DFT results

At the r²SCAN level, Zr6CoPt2 in Amm2 shows a cell volume V (18 atoms) of 354.2 Å³ and a volume per atom of 19.68 Å³. At the r²SCAN level, SmSF in Amm2, #38 shows a unit cell volume (Z = 10) of 522.3 Å³ and a volume per atom of 17.41 Å³. According to GGA-PBE, In3AlP4 in P-43m, #215 has a volume of the conventional unit cell of 198.7 Å³, a number of atoms in the cell of 8 and a volume per atom of 24.84 Å³. According to GGA-PBE, cubic CaZrO3 in Pm-3m has a unit cell volume of 70.77 Å³ and a number of formula units Z of 1. At the MS-B86bl level, In3CdBa in I4mm, #107 shows a unit-cell volume of 297.2 Å³, a number of formula units Z of 2 and a volume per atom of 29.72 Å³. At the r²SCAN level, HfGeSi2O8 in P2 shows a volume of the unit cell of 122.8 Å³, a number of formula units Z of 1 and a volume per atom of 10.23 Å³. According to r²SCAN, NiAgSb2 in P-3m1 has a unit cell volume (4 atoms) of 82.32 Å³. According to r2SCAN+rVV10, AlZnAg2F7 in Imma, #74 has a conventional cell volume of 546.9 Å³ and a number of formula units Z of 4. At the PET-OMat-S (machine-learned potential) level, Cu4CoPt2 in C2/m, #12 shows a unit cell volume (Z = 2) of 182.7 Å³. According to SevenNet-0 (machine-learned potential), AgCuAl in Fmmm has a unit cell volume (24 atoms) of 373.4 Å³. According to GGA-PBEsol, YHfC4 in Pmmm has a volume of the conventional unit cell (Z = 1) of 60.46 Å³. At the HSE06+D3 level, YBO3 (yttrium orthoborate) in P212121, #19 shows a cell volume of 229.6 Å³, a number of formula units Z of 4 and a volume per atom of 11.48 Å³.